LiBiHf2O6 (space group P4/mmm)
functional: DFT-PBE
unit cell volume: 138.6 Å³
number of formula units Z: 1
volume per atom: 13.86 Å³

tetragonal FeNi4Pt4 (space group #139)
functional: DFT-r2SCAN
unit cell volume: 233.6 Å³
number of formula units Z: 2

orthorhombic GeSi5 (space group #51)
functional: Tersoff (force field)
unit cell volume (12 atoms): 245.2 Å³
volume per atom: 20.44 Å³

MgSc2CSn (space group P4/mmm)
functional: BEEF-vdW
unit cell volume (Z = 1): 91.54 Å³
volume per atom: 18.31 Å³

monoclinic BaBe(PO4)F (space group #9)
functional: r²SCAN0
conventional cell volume: 393.3 Å³
number of atoms in the cell: 32
volume per atom: 12.29 Å³

tetragonal CaSc2Pd3 (space group #123)
functional: TM
unit cell volume (6 atoms): 114.0 Å³

orthorhombic FeNi4Ir (space group #65)
functional: DFT-r2SCAN
volume of the conventional unit cell (12 atoms): 138.1 Å³

monoclinic Sn4Ge3Si5 (space group #8)
functional: SevenNet-l3i5 (machine-learned potential)
cell volume V (24 atoms): 656.7 Å³
volume per atom: 27.36 Å³

tetragonal CrMoN2 (space group #123)
functional: MACE-MPA-0 (machine-learned potential)
conventional cell volume (4 atoms): 38.22 Å³

Sr2Ru2CP2 (space group C2/m)
functional: PET-OMat-S (machine-learned potential)
cell volume (14 atoms): 268.3 Å³
volume per atom: 19.16 Å³

monoclinic Ba2CdRuO6 (space group #12)
functional: DFT-r2SCAN
unit cell volume (20 atoms): 286.4 Å³

monoclinic MgPbCl2Br2 (space group #8)
functional: DFT (LDA)
cell volume (12 atoms): 317.5 Å³

orthorhombic Li4MgP2 (space group #25)
functional: DFT-r2SCAN
unit cell volume: 107.7 Å³
number of atoms in the cell: 7
volume per atom: 15.38 Å³

trigonal HgTe (space group #154)
functional: DFT-PBE
volume of the unit cell (6 atoms): 204.4 Å³
volume per atom: 34.07 Å³

Al2CS (space group P-4m2)
functional: PET-OMat-S (machine-learned potential)
volume of the conventional unit cell: 61.90 Å³
number of atoms in the cell: 4
volume per atom: 15.47 Å³

RbAuSeS2 (space group C2/c)
functional: r²SCAN+rVV10
conventional cell volume (Z = 4): 549.4 Å³
volume per atom: 27.47 Å³